Computed values

Crystal & Space group & Theory & Average QTAIM atomic volume of K [Å³] & Average QTAIM atomic volume of In [Å³] & Average QTAIM atomic volume of W [Å³] & Average QTAIM atomic volume of O [Å³] \\
\hline
KInW2O8 & P-3m1 & r2SCAN & 19.8 & 11.3 & 11.9 & 18.8 \\